Calculated properties

[r2SCAN] Ti4GeSbN2 (space group P-6m2): E_above_hull = 114 meV atom⁻¹, cohesion energy = 5.53 eV atom⁻¹, density of states at the Fermi energy = 0.81 per eV per atom, bare electronic specific heat coefficient γ = 15.20 mJ/(mol K²), volumetric mass density = 6.27 g/cc, formation energy with SOC = -1.190 eV atom⁻¹
[r2SCAN] TiAgAu (space group P4/nmm): E_above_hull = 50 meV atom⁻¹, cohesion energy = 3.93 eV atom⁻¹, density of states at the Fermi energy = 0.45 per eV per atom, bare electronic specific heat coefficient γ = 3.21 mJ/(mol K²), volumetric mass density = 11.48 g/cc, formation energy with SOC = -0.285 eV atom⁻¹
[r2SCAN] WPdB (space group Cmcm): E_above_hull = 68 meV atom⁻¹, cohesion energy = 6.31 eV atom⁻¹, density of states at the Fermi energy = 0.38 per eV per atom, bare electronic specific heat coefficient γ = 2.67 mJ/(mol K²), volumetric mass density = 14.07 g/cc, formation energy with SOC = -0.213 eV atom⁻¹
[r2SCAN] Sc2CrRu5B2 (space group P4/mbm): E_above_hull = 0.0 meV atom⁻¹, cohesion energy = 6.04 eV atom⁻¹, density of states at the Fermi energy = 0.61 per eV per atom, bare electronic specific heat coefficient γ = 14.4 mJ/(mol K²), volumetric mass density = 8.66 g/cc